AgPuCl4 (C2/m, no. 12); r²SCAN+rVV10; formation energy -1.81 eV per atom
Be2Al2CSeS2 (P-4m2), temperature: 300; r²SCAN; lattice thermal conductivity along the c axis at 300 K (BTE, r2SCAN) 34.32 W m-1 K-1; increase in κ_L from natural abundance to isotopically pure at 300 K in r2SCAN 16.2 %